Simulation summary

orthorhombic BaAuScTe3 (Pnma) was studied in r2SCAN+rVV10, where its n-type DOS effective mass equals 1.4 m₀, its CB effective density of states at 300 K equals 4e+19 per cm³, its ΔE to next CB equals 0.00 eV, its hole effective mass m_h* equals 0.39 m₀, its m_h* (DOS) equals 0.48 m₀ and its effective density of states in the valence band at 300 K equals 8.3e+18 per cm³.

Within r2SCAN+U, trigonal Rb2Fe4O7 (P-31m) is found to have an n-type DOS effective mass of 10 m₀, a CB effective density of states at 300 K of 8.2e+20 per cm³, a CB1–CB2 separation within the CBM spin channel of 0.02 eV, a hole effective mass m_h* of 2.0 m₀, a m_h* (DOS) of 4.0 m₀ and an effective density of states in the valence band at 300 K of 2e+20 per cm³.

Within r2SCAN meta-GGA, trigonal SrYAgF6 (P-31c) is found to have an n-type DOS effective mass of 0.64 m₀, a CB effective density of states at 300 K of 1.3e+19 per cm³, a ΔE to next CB of 0.90 eV and an energy separation between the two highest valence bands of 0.00 eV.

trigonal CaGeWO6 (P-31c) was studied in r2SCAN meta-GGA, where its n-type DOS effective mass equals 2.3 m₀, its CB effective density of states at 300 K equals 9e+19 per cm³, its ΔE to next CB equals 0.00 eV, its hole effective mass m_h* equals 4.8 m₀, its m_h* (DOS) equals 13 m₀ and its effective density of states in the valence band at 300 K equals 1.2e+21 per cm³.

Within r2SCAN+rVV10, KHgSbBr6 (P312) is found to have an n-type DOS effective mass of 0.68 m₀, a CB effective density of states at 300 K of 1.4e+19 per cm³, a ΔE to next CB of 1.18 eV, a hole effective mass m_h* of 3.3 m₀, a m_h* (DOS) of 4.4 m₀ and an effective density of states in the valence band at 300 K of 2.4e+20 per cm³.

Within r2SCAN+rVV10, NaTlCuCl6 (C2) is found to have an n-type DOS effective mass of 15 m₀, a CB effective density of states at 300 K of 1.4e+21 per cm³, a CB1–CB2 separation within the CBM spin channel of 0.81 eV, a hole effective mass m_h* of 4.1 m₀, a m_h* (DOS) of 8.3 m₀ and an effective density of states in the valence band at 300 K of 6e+20 per cm³.

monoclinic K2Sc2HfSe6 (C2/m) was studied in r2SCAN+rVV10, where its n-type DOS effective mass equals 1.9 m₀, its CB effective density of states at 300 K equals 6.3e+19 per cm³, its ΔE to next CB equals 0.23 eV, its hole effective mass m_h* equals 0.54 m₀, its m_h* (DOS) equals 1.4 m₀ and its effective density of states in the valence band at 300 K equals 4.3e+19 per cm³.

Within r2SCAN+rVV10, monoclinic Sr8Ge3N4 (Cc) is found to have an n-type DOS effective mass of 0.17 m₀, a CB effective density of states at 300 K of 1.8e+18 per cm³, a ΔE to next CB of 0.68 eV, a hole effective mass m_h* of 0.98 m₀, a m_h* (DOS) of 1.8 m₀ and an effective density of states in the valence band at 300 K of 6.3e+19 per cm³.

triclinic InTaF6 (P1) was studied in r2SCAN meta-GGA, where its n-type DOS effective mass equals 11 m₀, its CB effective density of states at 300 K equals 8.9e+20 per cm³, its ΔE to next CB equals 0.00 eV, its hole effective mass m_h* equals 1.8 m₀, its m_h* (DOS) equals 1.7 m₀ and its effective density of states in the valence band at 300 K equals 5.4e+19 per cm³.

Within r2SCAN+rVV10, monoclinic CeAg3Cl7 (Cm) is found to have an n-type DOS effective mass of 30 m₀, a CB effective density of states at 300 K of 4e+21 per cm³, a ΔE to next CB of 0.05 eV, a hole effective mass m_h* of 3.7 m₀, a m_h* (DOS) of 3.7 m₀ and an effective density of states in the valence band at 300 K of 1.8e+20 per cm³.

Within r2SCAN+U+rVV10, Ag2CoBr4 (I-42m) is found to have an n-type DOS effective mass of 0.46 m₀, a CB effective density of states at 300 K of 7.9e+18 per cm³, a CB1–CB2 separation within the CBM spin channel of 0.17 eV, a hole effective mass m_h* of 2.7 m₀, a m_h* (DOS) of 2.6 m₀ and an effective density of states in the valence band at 300 K of 1.1e+20 per cm³.

RbMgMoF6 (Imma) was studied in r2SCAN+U, where its n-type DOS effective mass equals 0.71 m₀, its CB effective density of states at 300 K equals 1.5e+19 per cm³, its CB1–CB2 separation within the CBM spin channel equals 0.47 eV, its exchange splitting between the conduction band minima of the two spin channels equals 0.08 eV, its hole effective mass m_h* equals 4.2 m₀ and its m_h* (DOS) equals 4.5 m₀.

Within r2SCAN meta-GGA, tetragonal Sr2Cr2OSe2F2 (I4/mmm) is found to have an n-type DOS effective mass of 1.6 m₀, a CB effective density of states at 300 K of 5.1e+19 per cm³, a CB1–CB2 separation within the CBM spin channel of 1.25 eV, a hole effective mass m_h* of 1.2 m₀, a m_h* (DOS) of 4.3 m₀ and an effective density of states in the valence band at 300 K of 2.2e+20 per cm³.

Within r2SCAN+rVV10, C8H12BiCu2I5N4 (P-1) is found to have an n-type DOS effective mass of 7.3 m₀, a CB effective density of states at 300 K of 4.9e+20 per cm³, a ΔE to next CB of 0.00 eV, a hole effective mass m_h* of 35 m₀, a m_h* (DOS) of 14 m₀ and an effective density of states in the valence band at 300 K of 1.3e+21 per cm³.

Within r2SCAN+rVV10, monoclinic SrSn5Se6 (C2/m) is found to have an n-type DOS effective mass of 0.15 m₀, a CB effective density of states at 300 K of 1.4e+18 per cm³, a ΔE to next CB of 0.61 eV, a hole effective mass m_h* of 0.14 m₀, a m_h* (DOS) of 0.15 m₀ and an effective density of states in the valence band at 300 K of 1.5e+18 per cm³.

RbPmSe2 (R-3m) was studied in r2SCAN+rVV10, where its n-type DOS effective mass equals 1.3 m₀, its CB effective density of states at 300 K equals 3.8e+19 per cm³, its ΔE to next CB equals 2.30 eV, its hole effective mass m_h* equals 0.73 m₀, its m_h* (DOS) equals 1.4 m₀ and its effective density of states in the valence band at 300 K equals 4.4e+19 per cm³.